Computed values

At the r2SCAN level, Sc6RhIn2 (P-62m) shows a modulus of rigidity of 36.4 GPa, an elastic modulus of 93.8 GPa, a negative ratio of transverse to axial strain of 0.29, a D_calc of 4.91 g/cm³, a bulk modulus (K) of 73.4 GPa and a universal anisotropic index of 0.19.

According to r²SCAN+rVV10, In₃ClF₂ (No. 129) has a modulus of rigidity of 9 GPa and an elastic modulus of 23 GPa.

At the r²SCAN+rVV10 level, Hf₆Ga₃Ge₆SiTe₂ (No. 119) shows a modulus of rigidity of 70 GPa and an elastic modulus of 173 GPa.

At the r2SCAN level, cubic pyrochlore lead pyrotantalate shows a modulus of rigidity of 92 GPa and an elastic modulus of 234 GPa.

At the r2SCAN level, VGaAsO (No. 129) shows a modulus of rigidity of 26.4 GPa, an elastic modulus of 70.8 GPa, a negative ratio of transverse to axial strain of 0.34, a D_calc of 4.93 g/cm³, a bulk modulus (K) of 64.6 GPa and a universal anisotropic index of 2.9.

According to r2SCAN, YSc₃Ga₄ (No. 123) has a modulus of rigidity of 34.7 GPa, an elastic modulus of 90.9 GPa, a negative ratio of transverse to axial strain of 0.31, a D_calc of 5.31 g/cm³, a bulk modulus (K) of 78.8 GPa and a universal anisotropic index of 4.2.

According to r²SCAN+rVV10, Ba₂SiTe₄ (No. 11) has a modulus of rigidity of 11.9 GPa, an elastic modulus of 31.1 GPa, a negative ratio of transverse to axial strain of 0.30, a D_calc of 5.20 g/cm³, a bulk modulus (K) of 25.9 GPa and a universal anisotropic index of 2.8. Experiment gives it a density of 5.22 g/cm³ (monoclinic).

According to r2SCAN, Gd2GeO5 (P21/c) has a modulus of rigidity of 48 GPa and an elastic modulus of 126 GPa.